Crystal; Space group; Theory; Result
Hf₂N; I4₁/amd; r2SCAN; "interband ε2 (3 eV) 12; interband ε2 (5 eV) 5.3"
Cu₃AsO₄; I-42m; r2SCAN; "interband ε2 (0.5 eV) 9.0; interband ε2 (0.75 eV) 9.8; interband ε2 (1 eV) 6.1; interband ε2 (1.25 eV) 4.9; interband ε2 (1.5 eV) 4.0; interband ε2 (2 eV) 3.4"
Ga₂AgMg₆; C2/m; r2SCAN; "interband ε2 (3 eV) 6.5; interband ε2 (5 eV) 1.2"
Ta₃Ca₂Na₂O₁₀; I4/mmm; r2SCAN; "interband ε2 (3 eV) 0.09; interband ε2 (5 eV) 0.91"
Ag3Zn3Ga2; C2/m; r2SCAN; "interband ε2 (0.5 eV) 142; interband ε2 (0.75 eV) 99; interband ε2 (1 eV) 66; interband ε2 (1.25 eV) 47; interband ε2 (1.5 eV) 35; interband ε2 (2 eV) 24"
AuRh₂La₄; I-42d; r2SCAN; "interband ε2 (0.5 eV) 71; interband ε2 (0.75 eV) 50; interband ε2 (1 eV) 43; interband ε2 (1.25 eV) 30; interband ε2 (1.5 eV) 23; interband ε2 (2 eV) 19"
Au₃SrBa; Cmcm; r2SCAN; "interband ε2 (0.5 eV) 44; interband ε2 (0.75 eV) 23; interband ε2 (1 eV) 13; interband ε2 (1.25 eV) 14; interband ε2 (1.5 eV) 17; interband ε2 (2 eV) 10"
Ga₄Zr₃; Cmcm; r2SCAN; "interband ε2 (0.5 eV) 57; interband ε2 (0.75 eV) 28; interband ε2 (1 eV) 21; interband ε2 (1.25 eV) 20; interband ε2 (1.5 eV) 19; interband ε2 (2 eV) 20"
Fe₃Mo₄; P6/mmm; r2SCAN; "interband ε2 (0.5 eV) 160; interband ε2 (0.75 eV) 108; interband ε2 (1 eV) 74; interband ε2 (1.25 eV) 57; interband ε2 (1.5 eV) 47; interband ε2 (2 eV) 31"
W₃Nb₂Ta₃; Immm; r2SCAN; "interband ε2 (3 eV) 19; interband ε2 (5 eV) 19"
CuY₂S₄; P2₁/m; r2SCAN; "interband ε2 (3 eV) 3.9; interband ε2 (5 eV) 9.0"
Nb₄TaHf; C2/m; r2SCAN; "interband ε2 (0.5 eV) 108; interband ε2 (0.75 eV) 52; interband ε2 (1 eV) 37; interband ε2 (1.25 eV) 22; interband ε2 (1.5 eV) 17; interband ε2 (2 eV) 13"
Y2Cu7Al3; P2/m; r2SCAN; "interband ε2 (3 eV) 10; interband ε2 (5 eV) 8.0"
InZnSc₂; P4/mmm; r2SCAN; "interband ε2 (3 eV) 14; interband ε2 (5 eV) 8.9"
NiMnYSi₂; I-4m2; r2SCAN; "interband ε2 (0.5 eV) 20; interband ε2 (0.75 eV) 28; interband ε2 (1 eV) 20; interband ε2 (1.25 eV) 16; interband ε2 (1.5 eV) 17; interband ε2 (2 eV) 16"
Zn₃PdTi₈; P4/mmm; r2SCAN; "interband ε2 (3 eV) 12; interband ε2 (5 eV) 6.3"
AlGaCuNb; Pmmm; r2SCAN; "interband ε2 (0.5 eV) 16; interband ε2 (0.75 eV) 14; interband ε2 (1 eV) 10; interband ε2 (1.25 eV) 12; interband ε2 (1.5 eV) 13; interband ε2 (2 eV) 16"
Ga₆ZrSc₅; Cmmm; r2SCAN; "interband ε2 (3 eV) 17; interband ε2 (5 eV) 7.8"
GaRh₃LaB; Cmcm; r2SCAN; "interband ε2 (0.5 eV) 68; interband ε2 (0.75 eV) 50; interband ε2 (1 eV) 29; interband ε2 (1.25 eV) 25; interband ε2 (1.5 eV) 26; interband ε2 (2 eV) 19"
Sc2RuIn2; I4/mmm; r2SCAN; "interband ε2 (3 eV) 19; interband ε2 (5 eV) 7.5"
CuNiBaGe₂; I-4m2; r2SCAN; "interband ε2 (3 eV) 8.3; interband ε2 (5 eV) 7.4"
Cu₆RhMg₁₂; Im-3; r2SCAN; "interband ε2 (0.5 eV) 56; interband ε2 (0.75 eV) 61; interband ε2 (1 eV) 63; interband ε2 (1.25 eV) 66; interband ε2 (1.5 eV) 31; interband ε2 (2 eV) 15"
Al₂Ag₆Mg; P4₂/mnm; r2SCAN; "interband ε2 (0.5 eV) 95; interband ε2 (0.75 eV) 41; interband ε2 (1 eV) 20; interband ε2 (1.25 eV) 12; interband ε2 (1.5 eV) 10; interband ε2 (2 eV) 16"
In₆Cu₆Sc; Immm; r2SCAN; "interband ε2 (3 eV) 16; interband ε2 (5 eV) 5.7"